When copper(I) antimonide in #194 is calculated with r2SCAN, the cell volume V is 116.6 Å³ and the number of formula units Z is 2.